{"compound": "Bi2Te2BrCl", "space_group": "P3m1", "method": "r2SCAN + SOC", "valence-band spin splitting [meV]": 170, "spin splitting of the conduction band [meV]": 110, "k-linear conduction-band spin-splitting coefficient [eV Å]": 1.9}
{"compound": "trirutile-type lithium hexafluorotitanate", "system": "300 K", "method": "DFT (r2SCAN)", "cubic-to-harmonic force ratio in percent at classical thermal displacements": 20, "percentage contribution of four-phonon processes to the scattering of heat-carrying phonons": 14, "percentage of lattice thermal conductivity from wave-like tunnelling": 21}
{"compound": "C24H28I2N4Pd", "space_group": "P-1, #2", "method": "r2SCAN+rVV10", "principal EFG component Vzz at the I site [×10²¹ V/m²]": 56.5, "η of the EFG at I": 0.07, "I quadrupolar coupling magnitude [MHz]": 940, "highest-frequency I NQR line [MHz]": 282}
{"compound": "BiPd8Mn2", "space_group": "C2/m, #12", "method": "DFT (r2SCAN)", "maximum integrated spin magnetization within an atomic sphere [μB]": 4.15}
{"compound": "ScTi3Co4Ni4", "space_group": "Cm", "method": "DFT (r2SCAN)", "remark": "doubtful", "average distance from Co to its 6 nearest neighbors [Å]": 2.366, "average distance from Ni to its 6 nearest neighbors [Å]": 2.388}
{"compound": "La3Co2Al3", "space_group": "C2/m", "system": "(001) surface, ending in half a plane of Al over La", "method": "DFT (r2SCAN)", "change in distance of the outermost Al atoms from the slab midplane on relaxation [Å]": -0.10}
{"compound": "Sc2WO6", "space_group": "P42/mnm", "method": "DFT (r2SCAN)", "convex hull distance ΔE_hull [meV/atom]": 9, "E_coh [eV/atom]": 6.87, "density [g cm⁻³]": 5.82, "ΔHf (incl. SOC) [eV/atom]": -3.193}
{"compound": "ScRbGeSe3", "space_group": "P21/m, #11", "method": "r2SCAN+rVV10", "⟨q_Bader⟩(Rb) [e]": 0.81, "⟨q_Bader⟩(Sc) [e]": 1.81, "⟨q_Bader⟩(Ge) [e]": 0.57, "⟨q_Bader⟩(Se) [e]": -1.06}
{"compound": "Ho(OH)3", "space_group": "P63/m", "method": "r2SCAN shifted to the HSE06 gap", "refractive index perpendicular to the c axis at 589 nm": 1.74, "refractive index for 589 nm light polarised parallel to the c-axis": 1.77}
{"compound": "InCuNiHf", "space_group": "F-43m, #216", "method": "MS1", "volume per atom [Å³/atom]": 15.3}
{"compound": "ScRbO2", "space_group": "P63/mmc, #194", "method": "G0W0 from r2SCAN (with r2SCAN's spin-orbit coupling added)", "calculated minimum direct band gap (G0W0+SOC) [eV]": 6.45, "calculated Eg,dir − Eg (G0W0+SOC) [eV]": 0.48}
{"compound": "Au9Hf", "space_group": "C2/m, #12", "method": "DFT (r2SCAN)", "ε1 at 633 nm": -8.4, "imaginary part of the relative permittivity at 633 nm": 19}
{"compound": "Nb2Ta6CN3", "space_group": "P2/m, #10", "method": "DFT-PBEsol", "DOS within ~0.4 eV of EF [states/eV per atom]": 0.385}
{"compound": "CaFe2O7B2", "space_group": "R32, #155", "method": "r2SCAN+U", "G-modulus [GPa]": 23.5, "Young's modulus E [GPa]": 64.6, "Poisson's ratio σ": 0.38, "density [g cm⁻³]": 2.78, "modulus of hydrostatic compression [GPa]": 87.0, "A^U": 3.3}
{"compound": "Rb3(B12H12)Cl", "space_group": "R-3m", "method": "DFT (r2SCAN)", "distance between the nearest boron and hydrogen atoms [Å]": 1.19, "distance between the nearest rubidium and hydrogen atoms [Å]": 2.94, "distance between the nearest hydrogen and chlorine atoms [Å]": 3.26}
{"compound": "Fm-3m GeTe(100) on Fd-3m Ge(110), fit 3", "method": "r2SCAN+rVV10", "work of separation [J m-2]": 1.21, "shortest film–substrate distance [Å]": 2.52, "interfacial dipole energy [eV]": -0.601}
{"compound": "HfZrMn2Rh2Ge2", "space_group": "P-4m2", "method": "DFT-PBEsol", "volume per atom [Å³/atom]": 14.3}
{"compound": "HfAs2 (hafnium diarsenide)", "space_group": "I4/mcm, #140", "method": "DFT (r2SCAN)", "R at λ = 450 nm [%]": 51, "R at λ = 550 nm [%]": 47, "R at λ = 633 nm [%]": 45, "R at λ = 650 nm [%]": 44}
{"compound": "Ru2Ca2As2N", "space_group": "C2/m, #12", "method": "DFT (r2SCAN)", "Ca 3d partial density of states at the Fermi level per eV per Ca atom": 0.23, "Ru 4d partial density of states at the Fermi level per eV per Ru atom": 0.86, "As 4s partial density of states at the Fermi level per eV per As atom": 0.020, "As 4p partial density of states at the Fermi level per eV per As atom": 0.25, "N 2p partial density of states at the Fermi level per eV per N atom": 0.31}
{"compound": "B3AlN4", "space_group": "Cm, #8", "method": "DFT-PBEsol", "lowest Γ-point phonon frequency excluding acoustic modes (imaginary reported as negative) [cm^-1]": 248.6, "orientationally averaged electronic relative permittivity εr,∞": 7.109, "long-wavelength refractive index n∞ averaged over polarisation directions": 2.666}
{"compound": "Ru6Sc5Sb", "space_group": "Immm, #71", "method": "DFT (r2SCAN)", "g(EF) [per eV per atom]": 0.47}
{"compound": "film of cubic CoSi(110) on orthorhombic Cr3C(011)", "method": "r2SCAN+rVV10", "work of separation [J m-2]": 4.42, "shortest film–substrate distance [Å]": 1.90, "Φ(CoSi) − Φ(Cr3C) [eV]": 0.48}
{"compound": "Ca4Au5In", "space_group": "P4/mmm", "system": "(110) surface, 5.0 Å film", "method": "hybrid DFT (HSE06)", "calculated energy band gap [eV]": 0.00}
{"compound": "NbSrLi3N3", "space_group": "R-3, #148", "method": "r2SCAN shifted to the HSE06 gap", "refractive index perpendicular to the c axis at 589 nm": 2.48, "refractive index for 589 nm light polarised parallel to the c-axis": 2.54}